CeO2(110) grown on Sr2PdO3(001) / r²SCAN+rVV10 / interfacial work of separation 1.80 J/m^2 / shortest nearest-neighbor distance across the interface 2.34 Å / dipole potential step across the interface 1.24 eV
hexagonal CuI(0001)A grown on WSe2(0001) / r²SCAN+rVV10 / interfacial work of separation 0.271 J/m^2 / shortest nearest-neighbor distance across the interface 2.52 Å / dipole potential step across the interface 0.845 eV
Fm-3m ThGe(100) on F-43m GaAs(110) / r²SCAN+rVV10 (remark: this method failed a lab check: work of separation) / interfacial work of separation 1.12 J/m^2
BiOF(001) grown on Ba2ZrO4(001) / r²SCAN+rVV10 / interfacial work of separation 0.63 J/m^2 / shortest nearest-neighbor distance across the interface 2.12 Å / dipole potential step across the interface 1.83 eV
NbAs2(001) grown on CoSi2(111) / r²SCAN+rVV10 / interfacial work of separation 3.10 J/m^2 / shortest nearest-neighbor distance across the interface 2.51 Å / contact potential difference Φ(NbAs2) − Φ(CoSi2) -1.23 eV
CuGaS2(110) grown on Cu2SnS3(010) / r²SCAN+rVV10 / interfacial work of separation 1.33 J/m^2 / shortest nearest-neighbor distance across the interface 2.26 Å / dipole potential step across the interface -0.176 eV
Bi2OS2(001) grown on NdOBr(001) / r²SCAN+rVV10 / interfacial work of separation 0.346 J/m^2 / shortest nearest-neighbor distance across the interface 3.43 Å / dipole potential step across the interface -0.135 eV
Co2B(211) grown on Cu(100) / r²SCAN+rVV10 / interfacial work of separation 3.50 J/m^2 / shortest nearest-neighbor distance across the interface 2.02 Å / contact potential difference Φ(Co2B) − Φ(Cu) 0.401 eV
Cu2MgSiSe4(010) grown on CuGaSe2(101) / r²SCAN+rVV10 / interfacial work of separation 0.276 J/m^2 / shortest nearest-neighbor distance across the interface 2.41 Å / dipole potential step across the interface -0.211 eV
ZrN(100) grown on ZrSiO4(110) / r²SCAN+rVV10 (remark: this method failed a lab check: work of separation) / interfacial work of separation 1.15 J/m^2
NbAs(101) grown on tetragonal ZrO2(101), coincidence cell 3 / r²SCAN+rVV10 (remark: this method failed a lab check: work of separation) / interfacial work of separation 1.52 J/m^2
P63/mmc Sr(0001) on Fm-3m MgO(100) / r²SCAN+rVV10 (remark: this method failed a lab check: work of separation) / interfacial work of separation 0.323 J/m^2
Ru(0001) grown on Hf(0001) / r²SCAN+rVV10 / interfacial work of separation 5.50 J/m^2 / shortest nearest-neighbor distance across the interface 2.53 Å / contact potential difference Φ(Ru) − Φ(Hf) 0.417 eV
InGaZnO4(11-20) grown on In6WO12(11-20) / r²SCAN+rVV10 / interfacial work of separation 1.63 J/m^2 / shortest nearest-neighbor distance across the interface 1.87 Å / dipole potential step across the interface 0.62 eV
Cmcm YGe(111) on R-3m Ba3Nb2O8(01-15) / r²SCAN+rVV10 (remark: this method failed a lab check: work of separation) / interfacial work of separation 1.34 J/m^2
BP(110) grown on SnSe(010) [Cmcm] / r²SCAN+rVV10 / interfacial work of separation 0.68 J/m^2 / shortest nearest-neighbor distance across the interface 2.06 Å / dipole potential step across the interface 1.25 eV
NaF(100) grown on MgTe(10-10) / r²SCAN+rVV10 / interfacial work of separation 0.397 J/m^2 / shortest nearest-neighbor distance across the interface 1.96 Å / dipole potential step across the interface -2.93 eV
WSi2(001) grown on GaP(110) / r²SCAN+rVV10 (remark: this method failed a lab check: work of separation) / interfacial work of separation 1.85 J/m^2
NaScO2(10-14) grown on Rb2HgO2(001) / r²SCAN+rVV10 / interfacial work of separation 0.314 J/m^2 / shortest nearest-neighbor distance across the interface 2.28 Å / dipole potential step across the interface 2.26 eV
NbRu(111) grown on HfGeTe4(010) / r²SCAN+rVV10 (remark: this method failed a lab check: work of separation) / interfacial work of separation 2.22 J/m^2
ferroelectric orthorhombic ZrO2(110) grown on NbRuSb(110) / r²SCAN+rVV10 / interfacial work of separation 1.71 J/m^2 / shortest nearest-neighbor distance across the interface 1.86 Å / dipole potential step across the interface -1.28 eV
Pm-3m ThTe(111) on Fm-3m K2S(111) / r²SCAN+rVV10 (remark: this method failed a lab check: work of separation) / interfacial work of separation 0.994 J/m^2
I4/mmm Ba2ZrO4(001) on I-42d ZnSnAs2(100) / r²SCAN+rVV10 / interfacial work of separation 0.924 J/m^2 / shortest nearest-neighbor distance across the interface 1.99 Å / dipole potential step across the interface -2.34 eV
TbAs(100) grown on TiSi2(010) [Fddd] / r²SCAN+rVV10 / interfacial work of separation 1.63 J/m^2 / shortest nearest-neighbor distance across the interface 2.39 Å / contact potential difference Φ(TbAs) − Φ(TiSi2) -0.42 eV